Crystal; Space group; Case; Functional; Remark; Result
YRbO₂; R3̄m; O vacancy; r2SCAN with HSE06 band edges; further charges may be stable; "ZPL for capture of a valence-band hole (initial charge state +1) 2.65 eV; average vibrational quantum for hole capture by a center of charge +1 45 meV; vertical emission energy for radiative hole capture by the +1 state 1.80 eV"
Sr₅Ge₂N₆; C2/c; -; r2SCAN meta-GGA; -; "Sr phonon band center 130 cm-1; Ge phonon band center 261 cm-1; N phonon band center 430 cm-1"
(1 0 0) AlMn₅ surface; Cmmm; -; r2SCAN meta-GGA; -; surface formation energy 1.67 J/m2
ScHo₂Cs₃Te₆; C2/m; -; r2SCAN+rVV10; -; "hole mass along the a-axis 0.35 mₑ; mh* (∥ b) 0.36 mₑ; mh* (⊥ ab plane) 2.9 mₑ"
Hf2TiSiC4; P3m1; at 8 GPa; GLLB-SC; -; calculated band gap 1.80 eV
ScAgSe₂; P3̄m1; Sc-on-Ag antisite; r2SCAN with HSE06 band edges; further charges may be stable; spectral width of the emission at T = 300 K (h⁺ capture, initial q = +1) 0.27 eV
ordered MgS₀.₅Se₀.₅; P4̄m2; -2.4% axial strain in the [001] direction; DFT-LDA; -; calculated smallest direct gap 2.772 eV
ordered Sn₀.₅Si₆.₅Pb; P4̄2m; +1.2% (001) biaxial strain; PET-MAD-S 1.6 (machine-learned potential); -; "energy relative to the unstrained structure 2.404 meV atom⁻¹; ⟨σ∥⟩ (tension positive) 1.375 GPa"